DFT results

At the r2SCAN+rVV10 level, amorphous Si90Zr10 oxide (remark: a learned potential made the glass; the cells have voids) shows a mass density ρ$_m$ of 2.49 g/cc. According to r2SCAN, LaCo$_4$Si [Cmmm, No. 65] has a cell volume per atom of 14.7 Å3/atom.